We ran r2SCAN with HSE06 band edges on Cl on O's site in PbUO2(SeO3)2 (space group Pmc21) (site 4c at 0.35 0.35 0.61) and found that its zero phonon line (hole capture at charge 0) is 2.54 eV, its relaxation energy (hole capture at charge 0) is 1.46 eV, its mean phonon energy (hole capture at charge 0) is 43 meV, its classical barrier to nonradiative capture (hole capture at charge 0) is 0.20 eV, its emission peak if radiative (hole capture at charge 0) is 1.08 eV and its emission width at 300 K (hole capture at charge 0) is 0.71 eV. We ran r2SCAN+rVV10 with HSE06 band edges on the H_i defect in monoclinic InSbS (space group C2/m) and found that its zero phonon line (electron capture at charge 0) is 0.83 eV and its relaxation energy (electron capture at charge 0) is 0.75 eV.